Calculated properties

[vdW-DF3-opt2] AlNbCN (P-6m2): cell volume = 80.24 Å³, number of atoms in the cell = 8
[rev-vdW-DF2] Al2B2N3P (R3m): cell volume (hexagonal axes, 24 atoms) = 240.1 Å³